First-principles data

ZrTiN in No. 59
functional: r2SCAN meta-GGA
resistivity rise at 300 K: 0.40 % per K
resistivity at 77 K: 4.9 μΩ cm
resistivity of 8nm wire along best of three axes at 300 K: 37 μΩ cm
current weighted mean free path at 300 K: 3.4 nm
Drude lifetime at 300 K: 7.9 fs
electronic thermal conductivity by Wiedemann Franz at 300 K: 18 W/(m K)

Ag2ZnGeTe4 in No. 82
functional: GW (G0W0@r2SCAN)
quasiparticle weight at valence top: 0.74
quasiparticle weight at conduction bottom: 0.75

FrGdTe2 in No. 166
functional: r2SCAN+rVV10
distance to the next valence band of its spin: 0.00 eV

C2H7K2NO13V2 in P-1
functional: HSE06 hybrid DFT
computed band gap: 4.19 eV

Ba10Co7Ir3O30 in No. 8
functional: r2SCAN+U
volume: 13.5 Å³ per atom

C8H5CuN7O2 in P-1
functional: r2SCAN+rVV10
computed least direct gap slope with log volume: 2.30 eV
log moment slope with log volume: 0.01
hydrostatic bulk modulus: 14.8 GPa

C7H7NO5U in No. 2
functional: r2SCAN+rVV10
electron mass (at 2° from a): 49 m_e

Ba2CoNbO6 in No. 139
functional: HSE06 hybrid DFT
sizes of the largest moments within atomic spheres (Co): 3.06 μB
sizes of the largest moments within atomic spheres (O): 0.17 μB

Sc5GeTe4 in C2/m
functional: r2SCAN+rVV10
shear modulus: 42 GPa
Young's modulus: 105 GPa

ScPdZnAl in No. 216
functional: HSE06 hybrid DFT
computed band gap: 0.00 eV

CuCo2O3 in No. 71
functional: r2SCAN meta-GGA
largest atomic moment: 2.49 μB
magnetisation: 0.00 T
size of the spin polarisation at Fermi level: 0.00 %
lead of parallel spins over the best other order: -20 meV per magnetic atom

Rb2CaCdP2 in Ibam
functional: r2SCAN+rVV10
nearest neighbours (Cd–P): 2.74 Å
nearest neighbours (Ca–P): 2.84 Å
nearest neighbours (Rb–P): 3.41 Å

W2Ti2S7Se in P3m1, +3% biaxial strain in the (0001) plane, other dimensions held
functional: r2SCAN+D3(BJ)
lowest optical phonon at the zone centre (negative if imaginary): 13.47 cm⁻¹

Zn2PdCl6 in No. 15
functional: r2SCAN+rVV10 shifted to the HSE06 gap
onset of direct absorption at 1 per μm: 3.24 eV
computed onset above band gap: 0.07 eV
onset of direct absorption at 10 per μm: 4.52 eV
direct absorption at 589 nm: 0.00 per μm
efficiency of an ideal solar cell 0.5 μm thick by direct absorption: 2.5 %

Ti8Zn2C3N3 in No. 164
functional: r2SCAN meta-GGA
states at the Fermi level per eV per atom of its element (Ti 3d): 0.60
states at the Fermi level per eV per atom of its element (Zn 3d): 0.022
states at the Fermi level per eV per atom of its element (C 2p): 0.052
states at the Fermi level per eV per atom of its element (N 2p): 0.069

Ca2LaSbO6 in No. 14, (001) face, O termination above O and LaSb, from the bulk band edges
functional: r2SCAN meta-GGA
surface electron affinity: 1.21 eV

NiAu2(CN)8·8H2O in No. 2
functional: r2SCAN+rVV10
elastic constant (C45): -2.8 GPa
elastic constant (C46): -0.3 GPa
elastic constant (C56): -0.2 GPa

Sr2ZnPoO6 in No. 12
functional: r2SCAN shifted to the HSE06 gap
refractive index at 589 nm (at 49° from c): 2.44
refractive index at 589 nm (along b): 2.47
refractive index at 589 nm (at 14° from a): 2.49

YIrSi in No. 129
functional: r2SCAN meta-GGA
resistivity times mean free path along worst axis: 28.7 ×10⁻¹⁶ Ω m²
spin polarisation of current: 39 %

D023 MgAg3 in I4/mmm
functional: r2SCAN meta-GGA
elastic constant (C11): 110 GPa
elastic constant (C12): 75.1 GPa
elastic constant (C13): 79.0 GPa
elastic constant (C33): 112 GPa
elastic constant (C44): 55.2 GPa
elastic constant (C66): 46.6 GPa

CrV2O6 in No. 5
functional: r2SCAN+U shifted to the HSE06 gap
computed onset above band gap: 0.11 eV
onset of direct absorption at 10 per μm: 2.91 eV
direct absorption at 589 nm: 0.00 per μm
efficiency of an ideal solar cell 0.5 μm thick by direct absorption: 7.6 %

KPu2Br6 in No. 162
functional: r2SCAN+U
formation energy: -2.00 eV per atom

ordered ZnTe0.5Se0.5 in No. 156, free holes
functional: HSE06 + SOC
highest power factor over relaxation time (300 K): 3.5 ×10¹⁰ W/(m K² s)
highest power factor over relaxation time (600 K): 9.9 ×10¹⁰ W/(m K² s)
highest power factor over relaxation time (900 K): 18 ×10¹⁰ W/(m K² s)

Sc4Ru2PtIn in R-3m
functional: r2SCAN meta-GGA
states at the Fermi level: 0.31 per eV per atom

BiGaWO6 in No. 149
functional: HSE06 hybrid DFT
density: 8.104 g/cm³
lattice constant a: 5.155 Å
lattice constant c: 4.974 Å

Ca6AuZn5 in Cmmm
functional: r2SCAN meta-GGA
states at the Fermi level per eV per atom of its element (Ca 3d): 0.60
states at the Fermi level per eV per atom of its element (Au 5d): 0.051
states at the Fermi level per eV per atom of its element (Zn 3d): 0.005

La2Ni2Ga in C2/c
functional: r2SCAN meta-GGA
volume: 20.4 Å³ per atom

L12 PdAu3 in No. 221
functional: BEEF-vdW
volume: 17.9 Å³ per atom

Sc3RuGa3Sn2 in No. 189
functional: r2SCAN meta-GGA
electrons per atom (filled shells, Ga 4p): 2.3
band centre from the Fermi level (filled shells, Ga 4p): -3.51 eV
electrons per atom (filled shells, Sn 5s): 1.3
band centre from the Fermi level (filled shells, Sn 5s): -7.99 eV
electrons per atom (filled shells, Sn 5p): 3.1
band centre from the Fermi level (filled shells, Sn 5p): -2.89 eV

A15 V3Au, +0.8% (110) biaxial strain
functional: HSE06 hybrid DFT
computed band gap: 0.00 eV
observed: unstrained V3Au (A15, Pm-3n): band gap = 0 eV (a metal, no gap)

Lu2FeC4 in No. 72
functional: r2SCAN meta-GGA
magnetic moment: 0.00 μB per atom

Ni6In2SnSb in P2
functional: r2SCAN meta-GGA
lattice constant a: 4.155 Å
lattice constant b: 7.198 Å
lattice constant c: 5.141 Å